First-principles data

With r2SCAN+SOC, we obtain for Li4P2S6 (P-3m1) a valence-band spin splitting Δ_v of 0.00 meV, a valence-band spin-splitting constant of 0.00 eV Å, a spin splitting Δ_CB of 0.00 meV and a conduction band spin splitting parameter α_c of 0.00 eV Å. With r2SCAN+SOC, we obtain for (NH4)2Pd(C2O4)2·2H2O (P2_1/c) a valence-band spin splitting Δ_v of 0.00 meV, a valence-band spin-splitting constant of 0.00 eV Å, a spin splitting Δ_CB of 0.00 meV and a conduction band spin splitting parameter α_c of 0.00 eV Å. With r2SCAN+SOC, we obtain for Ca3Sc2(SeO3)6 (R-3c) a valence-band spin splitting Δ_v of 0.00 meV, a valence-band spin-splitting constant of 0.00 eV Å, a spin splitting Δ_CB of 0.00 meV and a conduction band spin splitting parameter α_c of 0.00 eV Å. Calculations on TeO2F2 (P4/mmm) with r2SCAN+SOC yield a valence-band spin splitting Δ_v of 0.00 meV, a valence-band spin-splitting constant of 0.00 eV Å, a spin splitting Δ_CB of 0.00 meV and a conduction band spin splitting parameter α_c of 0.00 eV Å. Calculations on Fr3NbTeS3 (R3m) with r2SCAN+SOC yield a valence-band spin splitting Δ_v of 120 meV, a valence-band spin-splitting constant of 0.41 eV Å, a spin splitting Δ_CB of 2 meV and a conduction band spin splitting parameter α_c of 0.07 eV Å. Calculations on CaMgSnF6 (P312) with r2SCAN+SOC yield a valence-band spin splitting Δ_v of 1 meV and a spin splitting Δ_CB of 0.00 meV. Calculations on Na2Tl3InBr6 (C2/m) with r2SCAN+SOC yield a valence-band spin splitting Δ_v of 0.00 meV, a valence-band spin-splitting constant of 0.00 eV Å, a spin splitting Δ_CB of 0.00 meV and a conduction band spin splitting parameter α_c of 0.00 eV Å. With r2SCAN+SOC, we obtain for HgNb2O6 (C2/m) a valence-band spin splitting Δ_v of 0.00 meV, a valence-band spin-splitting constant of 0.00 eV Å, a spin splitting Δ_CB of 0.00 meV and a conduction band spin splitting parameter α_c of 0.00 eV Å. With r2SCAN+SOC, we obtain for Ga4GeS7 (Pc) a valence-band spin splitting Δ_v of 3 meV and a spin splitting Δ_CB of 0.00 meV. Calculations on SrLa2ZrO6 (R3) with r2SCAN+SOC yield a valence-band spin splitting Δ_v of 34 meV, a spin splitting Δ_CB of 0.00 meV and a conduction band spin splitting parameter α_c of 0.06 eV Å. With r2SCAN+SOC, we obtain for Hf2Pt2AlSb (I-42d) a valence-band spin splitting Δ_v of 40 meV, a spin splitting Δ_CB of 10 meV and a conduction band spin splitting parameter α_c of 0.18 eV Å. Calculations on Rb2PbP2S6 (R-3m) with r2SCAN+SOC yield a valence-band spin splitting Δ_v of 0.00 meV, a valence-band spin-splitting constant of 0.00 eV Å, a spin splitting Δ_CB of 0.00 meV and a conduction band spin splitting parameter α_c of 0.00 eV Å. With r2SCAN+SOC, we obtain for Na4MoO5 (P-1) a valence-band spin splitting Δ_v of 0.00 meV, a valence-band spin-splitting constant of 0.00 eV Å, a spin splitting Δ_CB of 0.00 meV and a conduction band spin splitting parameter α_c of 0.00 eV Å. With r2SCAN+SOC, we obtain for Ag2AlSbSe4 (P1) a valence-band spin splitting Δ_v of 88 meV, a spin splitting Δ_CB of 20 meV and a conduction band spin splitting parameter α_c of 0.27 eV Å. With r2SCAN+SOC, we obtain for SeOCl2 (P2_1/c) a valence-band spin splitting Δ_v of 0.00 meV, a valence-band spin-splitting constant of 0.00 eV Å, a spin splitting Δ_CB of 0.00 meV and a conduction band spin splitting parameter α_c of 0.00 eV Å. With r2SCAN+SOC, we obtain for C7H6N2S (P21/m) a valence-band spin splitting Δ_v of 0.00 meV, a valence-band spin-splitting constant of 0.00 eV Å, a spin splitting Δ_CB of 0.00 meV and a conduction band spin splitting parameter α_c of 0.00 eV Å.